First-principles data

| compound | symmetry | method | result |
|---|---|---|---|
| TaNi5 | Cmmm | DFT-PBEsol | unit cell volume 136.8 Å³; number of formula units Z 2 |
| SnPbTe2 | P4/mmm | hybrid DFT (HSE06) | unit cell volume 133.4 Å³; number of formula units Z 1 |
| TiZrGe2Te2 | P4mm | PET-MAD-S 1.6 (machine-learned potential) | unit cell volume 126.5 Å³; number of formula units Z 1 |
| NiRhYB2C | I-4m2 | SevenNet-l3i5 (machine-learned potential) | unit cell volume 140.5 Å³; number of atoms in the cell 12 |
| Zn4GeSiO8 | I-4 | DFT-PBEsol | unit cell volume 328.3 Å³; number of formula units Z 2; volume per atom 11.73 Å³ |
| Ag | C2/m | DFT-PBEsol | unit cell volume 1305 Å³; number of atoms in the cell 72 |
| AuLi2Ge | F-43m | DFT-PBE | unit cell volume 242.9 Å³; number of atoms in the cell 16; volume per atom 15.18 Å³ |
| Ti4Cs5O6F9 | P63/mmc | hybrid DFT (HSE06) | unit cell volume 772.8 Å³; number of atoms in the cell 48 |
| olivine-type Cd2GeO4 | Pnma | DFT (LDA) | unit cell volume 368.8 Å³; number of formula units Z 4 |
| Y6TlS4 | Cmcm | DFT (r2SCAN) | unit cell volume 1038 Å³; number of formula units Z 4 |
| ZnHgTe2 | Pmn21 | PET-OMat-S (machine-learned potential) | unit cell volume 264.0 Å³; number of atoms in the cell 8; volume per atom 33.00 Å³ |
| Ir2HfAl | Fm-3m | DFT (r2SCAN) | unit cell volume 249.8 Å³; number of atoms in the cell 16; volume per atom 15.61 Å³ |
| cubic Y2O3 | - | DFT-PBEsol | unit cell volume 1173 Å³; number of atoms in the cell 80 |
| Cs2SiClBr5 | I4mm | DFT-PBEsol | unit cell volume (Z = 2) 585.6 Å³ |
| Bi4ZrSc3 | Cmmm | r2SCAN+rVV10 | unit cell volume (Z = 2) 425.9 Å³ |
| SrAu2In2 | Pnma | DFT-PBEsol | unit cell volume (20 atoms) 483.6 Å³ |